Q: What does r2SCAN+rVV10 give for GeInSn₂Te₄ (P2/m)?
A: The mean atoms-in-molecules (AIM) charge on In is 0.67 e, the mean atoms-in-molecules (AIM) charge on Sn is 0.67 e, the mean atoms-in-molecules (AIM) charge on Ge is 0.43 e and the mean atoms-in-molecules (AIM) charge on Te is -0.61 e.

Task: estimate the r²SCAN result for Ag₆InNO₁₁ (Fmm2).
Answer: mean atoms-in-molecules (AIM) charge on Ag 1.07 e, mean atoms-in-molecules (AIM) charge on In 1.96 e, mean atoms-in-molecules (AIM) charge on N 0.87 e and mean atoms-in-molecules (AIM) charge on O -0.84 e

Task: estimate the r2SCAN+rVV10 result for Cs3Sr2NpSe6 (C2/m).
Answer: mean atoms-in-molecules (AIM) charge on Cs 0.77 e, mean atoms-in-molecules (AIM) charge on Sr 1.51 e, mean atoms-in-molecules (AIM) charge on Np 1.92 e and mean atoms-in-molecules (AIM) charge on Se -1.21 e

Task: estimate the r²SCAN result for wurtz-kesterite Ag₂S₄SiZn.
Answer: mean atoms-in-molecules (AIM) charge on Ag 0.45 e, mean atoms-in-molecules (AIM) charge on Zn 0.99 e, mean atoms-in-molecules (AIM) charge on Si 2.68 e and mean atoms-in-molecules (AIM) charge on S -1.14 e

Q: What does r²SCAN give for GaLiPd (P3̄m1)?
A: The mean atoms-in-molecules (AIM) charge on Li is 0.85 e, the mean atoms-in-molecules (AIM) charge on Pd is -1.00 e and the mean atoms-in-molecules (AIM) charge on Ga is 0.15 e.

Q: What does r²SCAN give for Rb2BaP4O12 (I-4)?
A: The mean atoms-in-molecules (AIM) charge on Rb is 0.91 e, the mean atoms-in-molecules (AIM) charge on Ba is 1.71 e, the mean atoms-in-molecules (AIM) charge on P is 3.85 e and the mean atoms-in-molecules (AIM) charge on O is -1.58 e.

Q: What does r²SCAN give for CoFeNi₃ (Cmcm)?
A: The mean atoms-in-molecules (AIM) charge on Fe is 0.46 e, the mean atoms-in-molecules (AIM) charge on Co is 0.09 e and the mean atoms-in-molecules (AIM) charge on Ni is -0.18 e.

Q: What does r2SCAN+rVV10 give for Rb2NaUSe4 (P2/m)?
A: The mean atoms-in-molecules (AIM) charge on Rb is 0.79 e, the mean atoms-in-molecules (AIM) charge on Na is 0.86 e, the mean atoms-in-molecules (AIM) charge on U is 2.02 e and the mean atoms-in-molecules (AIM) charge on Se is -1.11 e.